Simulation summary

Calculations on trigonal Cs₂Ag₃ (P3̄m1, No. 164) (spin-orbit: if heavy) with r2SCAN with the coupling to phonons yield a Sommerfeld constant from r2SCAN with any spin-orbit coupling correction included of 9.35 mJ/(mol K²).

Calculations on cubic Ti₂MoZn (Fm3̄m, No. 225) (spin-orbit: if heavy) with r2SCAN with the coupling to phonons yield a Sommerfeld constant from r2SCAN with any spin-orbit coupling correction included of 20.41 mJ/(mol K²).